Simulation summary

compound  symmetry  system  theory  remark  result  experimental value
Se2SnTa  P63/mmc  -  HISS  without LO-TO splitting  highest phonon wavenumber at q = 0 (without LO–TO splitting) 296 cm⁻¹  -
ceria (CeO2)  Fm-3m  F on O's site  HSE  further charges may be stable  E_ZPL (hole capture, initial charge 0) 2.97 eV; structural relaxation energy after a defect of charge 0 captures a hole 0.71 eV; mean phonon energy ħω for hole capture at q = 0 64 meV; lower bound on the HR factor for hole capture at charge 0 11.2; classical barrier for nonradiative hole capture in charge state 0 1.80 eV; PL peak position for radiative hole capture by the 0 charge state 2.26 eV  -
Ba2Bi3Li4Tl  P-4m2  -  r2SCAN+rVV10  -  resistivity–mean free path product along the worst axis 139 ×10⁻¹⁶ Ω m²; spin polarization of the current -25 %  -
Ag8CuNi  Cmmm  +3% biaxial strain in the (001) plane, other dimensions held  GGA-PBEsol  -  minimum optical phonon frequency ω_min at the Γ point (imaginary modes negative) 57.04 cm⁻¹  -
Ba4PtSi3  Pmm2  -  r²SCAN  -  N(E_F) 0.48 per eV per atom  -
C4H12FeN10S4  P-1  -  r2SCAN+rVV10  -  average partial charge on iron by Bader partitioning 1.17 e; average partial charge on carbon by Bader partitioning 0.73 e; average partial charge on nitrogen by Bader partitioning -0.95 e; average partial charge on hydrogen by Bader partitioning 0.45 e; average partial charge on sulfur by Bader partitioning 0.01 e  -
BGa5InSb7  R3m  -  GGA-PBEsol  -  C44 27.15 GPa; isotropic Poisson ratio (VRH) 0.267; empirical-model Hv 4.422 GPa; polycrystalline P-wave velocity 4.033 km s⁻¹; v_t (polycrystal) 2.274 km s⁻¹; Debye temperature from elastic constants 248.7 K  -
Pb3Sc5  P63/mcm  -  r²SCAN  -  unscreened Drude plasma frequency ħω_p 1.55 eV; minimum unscreened ħω_p over polarizations 1.50 eV; lowest plasmon energy ħω_pl 13.94 eV; opaque-surface solar absorptance α_sol 50 %; luminous transmittance of a 10 nm thick film 26 %; width of the photon-energy range with hyperbolic dispersion 0.00 eV  -
Al4HfNi2Sc  Amm2  -  r²SCAN  -  Hf quadrupolar coupling magnitude 1497 MHz; maximum hafnium nuclear quadrupole resonance (NQR) frequency 310 MHz  -
NPt2Zr4  Fd-3m  -  r²SCAN  -  N(E_F) 0.20 per eV per atom  -
Li(110) (Im-3m)/WSi2(001) (I4/mmm) stack  -  -  r2SCAN+rVV10  -  work of separation W_sep 2.31 J m⁻²; shortest interfacial contact distance 2.44 angstrom; work function difference (Li minus WSi2) -1.35 eV  -
Au3Ga2Pt  Cmc21  -  r²SCAN  -  real permittivity ε′ at 633 nm -7.9; imaginary part of the relative permittivity at 633 nm 23  -
AgPd3Zr2  P4mm  -  r²SCAN  -  imaginary part of the dielectric constant due to interband transitions at 0.5 eV 32; imaginary part of the dielectric constant due to interband transitions at 0.75 eV 23; imaginary part of the dielectric constant due to interband transitions at 1 eV 23; imaginary part of the dielectric constant due to interband transitions at 1.25 eV 14; imaginary part of the dielectric constant due to interband transitions at 1.5 eV 10; imaginary part of the dielectric constant due to interband transitions at 2 eV 12  -
AlAs(110) (F-43m)/ZnSnAs2(110) (I-42d) stack  -  -  r2SCAN+rVV10 with dielectric-dependent hybrid r2SCAN band edges  not checked against measurements  ΔE_v (AlAs relative to ZnSnAs2) -0.85 eV; ΔE_c (AlAs relative to ZnSnAs2) 0.76 eV  -
amorphous InAlSnZnOx (In:Al:Sn:Zn = 56:23:14:7)  -  -  r²SCAN  a learned potential made the glass  static relative permittivity 14.374  -
YBiFe2O6  R3  -  r2SCAN+U and HSE06  -  effective e_33 along the optimum direction 2.79 C m⁻²; longitudinal piezoelectric d constant maximised over direction 16.2 pC/N; highest shear-mode piezoelectric charge coefficient 20.7 pC/N; magnitude of the hydrostatic piezoelectric coefficient d_h 16.7 pC/N; maximum longitudinal piezoelectric voltage coefficient g_33* 62.5 mV m/N; max. thickness-mode k² 17.7 %  -
m-HfO2  -  H(i)–Sn(Hf)  r²SCAN  -  complex binding energy for Sn(Hf)^{0} + H(i)^{+1} → (Sn(Hf)–H(i))^{+1} (> 0 is attractive) 0.07 eV; complex binding energy for Sn(Hf)^{0} + H(i)^{-1} → (Sn(Hf)–H(i))^{-1} (> 0 is attractive) 0.10 eV; complex binding energy for Sn(Hf)^{-2} + H(i)^{-1} → (Sn(Hf)–H(i))^{-3} (> 0 is attractive) -0.14 eV  -
FeLa3S7Si  P63  -  r2SCAN shifted to the HSE06 gap  -  theoretical absorption onset relative to the band gap 0.62 eV; direct absorption onset at α = 10 μm⁻¹ 2.28 eV; optical absorption coefficient for vertical transitions at a wavelength of 589 nm 2.2 per μm; ideal PCE at 0.5 μm absorber thickness (direct transitions only) 18.9 %  -
K3Ce3PaSe8  R-3m  -  r2SCAN+rVV10  -  m_e* in the ab plane 18 mₑ  -
Ba2O8Si2Ti  P4bm  Ti(Si) defect, in the growth that favours it most  r2SCAN with HSE06 band edges  further charges may be stable  formation energy with the Fermi level at midgap 0.86 eV  -
Ba3CdO9Ta2  P-3m1  electron transport  HSE06+SOC  -  max. power factor/τ (Seebeck magnitude ≥ 100 μV/K, T = 300 K) 5.3 ×10¹⁰ W/(m K² s)  -
RbNdIn2I6  R3  -  r2SCAN+rVV10  -  effective mass of holes in the a–b plane 0.74 mₑ; hole eff. mass (c direction) 1.1 mₑ  -
vacancy-ordered double perovskite Cs2I6Te  -  on the r2SCAN+rVV10 structure  G0W0 and the Bethe-Salpeter equation, for the lowest exciton, which may be dark or indirect  estimated for the indirect exciton, with the direct one at 2.47 eV  theoretical optical band gap energy 1.95 eV  optical gap = 1.59 eV (approximate, UV-visible diffuse reflectance)
Ca2O4Ti  I4/mmm  -  r²SCAN  -  theoretical energy gap 2.4 eV  -
Ag6Au3In2  C2/m  -  MS1  -  D(E) averaged from about 0.4 eV below to about 0.4 eV above E_F 0.275 states/eV per atom  -
CsMoN2  Fd-3m  -  r²SCAN  -  ΔH_f -0.6 eV atom⁻¹  -
Fe6Ga6Y  Immm  -  r²SCAN  -  per cent change in a-axis length for a unit-cell volume change of 1 per cent 0.32; axial strain ε_b (%) at a volume strain of 1% 0.34; percent change in lattice parameter c per 1% change in volume 0.34  -
Y4Al4O11  P1  -  r²SCAN  signs depend on the cell's orientation  SHG coefficient d11 -1.71 pm/V; SHG coefficient d23 -1.24 pm/V; SHG coefficient d13 -0.67 pm/V; SHG coefficient d31 0.33 pm/V  -
Cl5MnNaTl  C2/c  -  r2SCAN+U+rVV10  -  convex hull distance ΔE_hull 158 meV/atom; D_calc 3.48 g/cm^3; formation energy E_f calculated with spin–orbit coupling (SOC) -1.325 eV atom⁻¹  -
MgPTl  R-3m  -  r2SCAN+rVV10  -  depth of the monolayer valence band maximum below the vacuum level 4.29 eV; electron affinity (EA) of a single layer 2.81 eV; out-of-plane distance between a layer's outermost nuclei 7.04 angstrom; relaxation strain of the exfoliated layer -1.3 %; interlayer distance in the bulk crystal 9.45 angstrom; shortest interlayer contact distance d_min 3.54 angstrom  -
K3Cu3P2  R-3m  (0001) surface  r2SCAN+rVV10  -  valence band maximum below the vacuum level 2.0 eV  -
Y(CN2)F  P21/m  Mg on Y's site  r2SCAN with HSE06 band edges  further charges may be stable  PL FWHM (300 K, electron capture, initial charge 0) 0.58 eV  -